DFT results

ZrNb₄Co (No. 123) by PBEsol → density of states within about 0.2 eV of the Fermi energy 1.245 states/eV per atom
Pt₇Pd (No. 225), P = 6 GPa by OFR2 → density of states within about 0.2 eV of the Fermi energy 1.789 states/eV per atom
Lu₃N₂ (No. 164), in the unit cell of Sc₃N₂ by HSEsol+SOC → density of states within about 0.2 eV of the Fermi energy 0.197 states/eV per atom
Ti2Al7 (Fmmm) by PBEsol → density of states within about 0.2 eV of the Fermi energy 0.537 states/eV per atom, polycrystalline shear modulus in the Voigt-Reuss-Hill approximation 55.06 GPa, Young's modulus (Voigt–Reuss–Hill average) 140.4 GPa, Hill-averaged Poisson ratio 0.275, polycrystalline longitudinal sound velocity 7.315 km s⁻¹, transverse sound velocity vt of the polycrystalline aggregate 4.076 km s⁻¹
Lu₃Ru₂Al (No. 123) by mBEEF → density of states within about 0.2 eV of the Fermi energy 0.527 states/eV per atom
HfMo2Si2C5 (P3m1) by HSE06 (remark: doubtful: the k-mesh, or the interpolation on it, may be too coarse) → density of states within about 0.2 eV of the Fermi energy 0.295 states/eV per atom
Ti₃Co₂Cu (No. 123) by r2SCAN+SOC → density of states within about 0.2 eV of the Fermi energy 0.652 states/eV per atom, largest single-site spin moment (m_max) 1.463 Bohr magnetons, highest atom-resolved orbital moment mL in absolute value 0.043 Bohr magnetons
(112̄0)-oriented Ti₄SiC₂S surface (No. 187), d_slab = 4.6 Å by LDA → density of states within about 0.2 eV of the Fermi energy 0.532 states/eV per atom
InCu₄Sn (No. 216) by AM05+SOC → density of states within about 0.2 eV of the Fermi energy 0.235 states/eV per atom
Li₄ZnCuAl₂ (No. 65) by r2SCAN → density of states within about 0.2 eV of the Fermi energy 0.284 states/eV per atom
Zr₄InSiC₂ (No. 187) by r2SCAN-L → density of states within about 0.2 eV of the Fermi energy 0.389 states/eV per atom
In₄GaAsBi₄ (No. 44) by LDA → density of states within about 0.2 eV of the Fermi energy 0.084 states/eV per atom
(001)-oriented MgYPd surface (No. 62), d_slab = 12.8 Å by PBEsol → density of states within about 0.2 eV of the Fermi energy 0.803 states/eV per atom
(010)-oriented Sc₇Co₂S₂ surface (No. 44), d_slab = 20.3 Å by HSE12s → density of states within about 0.2 eV of the Fermi energy 0.555 states/eV per atom
Pt2NiAg (P4/mmm), (110) surface, 5.8 Å film by PBEsol → density of states within about 0.2 eV of the Fermi energy 1.504 states/eV per atom, spin polarisation in the vicinity of the Fermi level -50.32 %, largest single-site spin moment (m_max) 0.801 Bohr magnetons
Nb₆C (No. 162), in the unit cell of Zr₆C by LDA → density of states within about 0.2 eV of the Fermi energy 1.193 states/eV per atom
Hf2NbCN2 (I4mm), (110) surface, 4.5 Å film by rMS-RPBEl → density of states within about 0.2 eV of the Fermi energy 0.444 states/eV per atom
HfPdCuIn (No. 216), +3% isotropic strain within the (110) plane by PBEsol → density of states within about 0.2 eV of the Fermi energy 0.408 states/eV per atom, mean magnitude of the group velocity on the Fermi surface 4.964 10⁵ m/s, strain energy per atom 19.42 meV per atom, avg. in-plane stress (+ = tension) 6.037 GPa
YNi₃Cu₂ (No. 191) by PBEsol → density of states within about 0.2 eV of the Fermi energy 0.685 states/eV per atom, polycrystalline shear modulus in the Voigt-Reuss-Hill approximation 70.83 GPa, Young's modulus (Voigt–Reuss–Hill average) 184.5 GPa, C11 241.5 GPa, C12 111.9 GPa, C13 100.5 GPa
(110)-oriented LaSc₂Al₃ surface (No. 123), d_slab = 12.2 Å by mBEEF → density of states within about 0.2 eV of the Fermi energy 0.497 states/eV per atom
V3Co (Pm-3n), +3% uniaxial strain along [110] by LDA (VWN) (remark: doubtful: the average over energy may be far from the value at the Fermi level itself, and can even change the other way) → density of states within about 0.2 eV of the Fermi energy 0.842 states/eV per atom
Ru₄NiPdAl₄ (No. 38), uniaxial strain ∥ [001]: -0.5% by MS-PBEl → density of states within about 0.2 eV of the Fermi energy 1.009 states/eV per atom
VMn (No. 74) by LDA → density of states within about 0.2 eV of the Fermi energy 0.703 states/eV per atom, mean magnitude of the group velocity on the Fermi surface 4.286 10⁵ m/s
NbW₄Mo (No. 38) by v2-sregTM → density of states within about 0.2 eV of the Fermi energy 0.421 states/eV per atom